Co<sub>6</sub>RhPt<sub>3</sub> (P3m1, No. 156) by mTASK -> density of states N(E) averaged over approximately E<sub>F</sub> ± 0.2 eV 0.712 states/eV per atom, spin polarization P close to the Fermi level -55.61 %, maximum local spin moment 2.169 Bohr magnetons
(01-12) Sc<sub>4</sub>Ba<sub>3</sub>O<sub>9</sub> surface (R-3, No. 148), a half-occupied layer of BaO termination above O by r²SCAN -> outward relaxation of surface O atoms relative to the slab center 0.06 Å, outward relaxation of surface Ba atoms relative to the slab center -0.20 Å